| crystal | space group | method | result |
|---|---|---|---|
| Ni2PdSi2 | P4/mbm, No. 127 | r2SCAN+rVV10 | volume of the conventional unit cell (10 atoms) 118.0 Å³ |
| F4PdTl2 | I4/mmm, No. 139 | DFT (r2SCAN) | volume of the conventional unit cell (Z = 2) 252.6 Å³ |
| LiAgGa2Te4 | I-4 | DFT-PBEsol | volume of the conventional unit cell 472.2 Å³; number of atoms in the cell 16 |
| CdMgTe3Zn | Cm, No. 8 | DFT (r2SCAN) | volume of the conventional unit cell (12 atoms) 390.1 Å³; volume per atom 32.51 Å³ |
| PtRu3 | Pm-3m, No. 221 | hybrid DFT (HSE06) | volume of the conventional unit cell (4 atoms) 54.58 Å³; volume per atom 13.64 Å³ |
| C15b Cu4MgSn | - | DFT (r2SCAN) | volume of the conventional unit cell (Z = 4) 341.5 Å³ |
| Ga3AlN2P2 | P3m1 | PET-OMat-S (machine-learned potential) | volume of the conventional unit cell 126.2 Å³; number of atoms in the cell 8; volume per atom 15.77 Å³ |
| GaMnMo2 | Fm-3m, No. 225 | DFT-PBEsol | volume of the conventional unit cell 222.6 Å³; number of atoms in the cell 16; volume per atom 13.91 Å³ |
| PdTe2 | Fd-3m, No. 227 | DFT (r2SCAN) | volume of the conventional unit cell (Z = 16) 1373 Å³ |
| La2O6ScY | R3, No. 146 | MACE-MPA-0 (machine-learned potential) | volume of the conventional unit cell (hexagonal axes, Z = 3) 463.2 Å³ |
| SrMg2PAs | Cm | PET-MAD-S 1.6 (machine-learned potential) | volume of the conventional unit cell (Z = 2) 241.2 Å³ |
| AsGa2LiS2 | I-4m2, No. 119 | r2SCAN+rVV10 | volume of the conventional unit cell (12 atoms) 247.6 Å³; volume per atom 20.63 Å³ |